{"formula": "Ti2OF5", "sg": "I4/mmm", "xc": "r2SCAN meta-GGA", "energy above the hull (EAH) [meV per atom]": 2, "atomisation energy per atom [eV per atom]": 5.68, "DOS at E_F [per eV per atom]": 0.34, "γ_band [mJ/(mol K²)]": 6.32, "D_calc [g/cc]": 2.98}
{"formula": "RhIr2Cu", "sg": "C2/m, #12", "xc": "r2SCAN meta-GGA", "energy above the hull (EAH) [meV per atom]": 49, "atomisation energy per atom [eV per atom]": 5.87, "DOS at E_F [per eV per atom]": 0.72, "γ_band [mJ/(mol K²)]": 6.76, "D_calc [g/cc]": 16.89, "E_form (SOC) [eV per atom]": 0.019}
{"formula": "CrCuAl2", "sg": "P4/mmm, #123", "xc": "r2SCAN meta-GGA", "energy above the hull (EAH) [meV per atom]": 55, "atomisation energy per atom [eV per atom]": 3.82, "DOS at E_F [per eV per atom]": 0.46, "γ_band [mJ/(mol K²)]": 4.32, "D_calc [g/cc]": 5.19}
{"formula": "ZrPt5Au2", "sg": "Fmmm, #69", "xc": "r2SCAN meta-GGA", "energy above the hull (EAH) [meV per atom]": 85, "atomisation energy per atom [eV per atom]": 5.61, "DOS at E_F [per eV per atom]": 0.41, "γ_band [mJ/(mol K²)]": 7.76, "D_calc [g/cc]": 18.53, "E_form (SOC) [eV per atom]": -0.479}
{"formula": "Rb3NI", "sg": "P-1, #2", "xc": "r2SCAN+rVV10", "energy above the hull (EAH) [meV per atom]": 61, "atomisation energy per atom [eV per atom]": 2.44, "DOS at E_F [per eV per atom]": 0.36, "γ_band [mJ/(mol K²)]": 4.30, "D_calc [g/cc]": 2.48, "E_form (SOC) [eV per atom]": -0.691}
{"formula": "Sr2MnAlO6", "sg": "Fm-3m", "xc": "r2SCAN+U", "energy above the hull (EAH) [meV per atom]": 43, "DOS at E_F [per eV per atom]": 0.24, "γ_band [mJ/(mol K²)]": 5.6, "D_calc [g/cc]": 5.34}
{"formula": "LaYAg2", "sg": "P4/mmm, #123", "xc": "r2SCAN meta-GGA", "energy above the hull (EAH) [meV per atom]": 6, "atomisation energy per atom [eV per atom]": 3.74, "DOS at E_F [per eV per atom]": 0.69, "γ_band [mJ/(mol K²)]": 6.52, "D_calc [g/cc]": 7.18}
{"formula": "Ba2Pd6ZnAs", "sg": "C2/m, #12", "xc": "r2SCAN meta-GGA", "energy above the hull (EAH) [meV per atom]": 74, "atomisation energy per atom [eV per atom]": 3.93, "DOS at E_F [per eV per atom]": 0.39, "γ_band [mJ/(mol K²)]": 9.1, "D_calc [g/cc]": 8.01}
{"formula": "Sr2CaMg6", "sg": "P6/mmm", "xc": "r2SCAN meta-GGA", "energy above the hull (EAH) [meV per atom]": 111, "atomisation energy per atom [eV per atom]": 1.78, "DOS at E_F [per eV per atom]": 0.81, "γ_band [mJ/(mol K²)]": 17.19, "D_calc [g/cc]": 2.12}
{"formula": "Na2CeSnI8", "sg": "P2/m, #10", "xc": "r2SCAN+rVV10", "energy above the hull (EAH) [meV per atom]": 73, "atomisation energy per atom [eV per atom]": 2.93, "DOS at E_F [per eV per atom]": 0.72, "γ_band [mJ/(mol K²)]": 20.3, "D_calc [g/cc]": 4.52, "E_form (SOC) [eV per atom]": -1.111}
{"formula": "CaLaCo2Ge4", "sg": "Amm2, #38", "xc": "r2SCAN meta-GGA", "energy above the hull (EAH) [meV per atom]": 34, "atomisation energy per atom [eV per atom]": 4.40, "DOS at E_F [per eV per atom]": 0.55, "γ_band [mJ/(mol K²)]": 10.32, "D_calc [g/cc]": 6.49}
{"formula": "MgZrZn4", "sg": "P6/mmm, #191", "xc": "r2SCAN meta-GGA", "energy above the hull (EAH) [meV per atom]": 0.0, "atomisation energy per atom [eV per atom]": 2.51, "DOS at E_F [per eV per atom]": 0.30, "γ_band [mJ/(mol K²)]": 4.26, "D_calc [g/cc]": 6.22}